crystal, symmetry, system, theory, strain normal to the (001) plane [%]
MgZnTe2, "P-4m2, No. 115", (001) plane strained biaxially by +1%, DFT-PBEsol, -1.192
Al2PAs, "P-4m2, No. 115", (001) plane strained biaxially by -1%, DFT-PBEsol, 1.008
NaAlSi, "P4/nmm, No. 129", (001) plane strained biaxially by +1%, DFT-PBEsol, -0.586
rutile SnO2, P42/mnm, -2% biaxial strain in the (001) plane, DFT-PBEsol, 1.542
Si2GeSn, "P-4m2, No. 115", (001) plane strained biaxially by -1%, DFT-r2SCAN, 0.744
ScAlN2, "P-4m2, No. 115", (001) plane strained biaxially by -2.4%, DFT-PBEsol, 2.811